According to HSE, N_Se in Al₄SnSe₇ (Pc) (Wyckoff site 2a, x = 0.21, y = 0.24, z = 0.93) (remark: further charges may be stable) has a transition level above valence band (0/-1) of 0.47 eV and a transition level below conduction band (0/-1) of 2.74 eV.